Calculated properties

When Fe7P4 (P-6m2) is calculated with r²SCAN, the states at the Fermi level is 0.38 per eV per atom.